Compound; Space group; Theory; Result
KFe2Sb2; I4/mmm; MACE-MPA-0 (machine-learned potential); "cell volume V 228.3 Å³; number of atoms in the cell 10"
InGaSb2 (indium gallium antimonide); P3m1; DFT-HSE06; volume of the conventional unit cell (4 atoms) 128.0 Å³
Pt2Al3; P-3m1; r2SCAN0; "unit cell volume 78.55 Å³; number of atoms in the cell 5; volume per atom 15.71 Å³"
Sn4PbSiN2; P2/m; HISS; "cell volume (8 atoms) 155.7 Å³; volume per atom 19.47 Å³"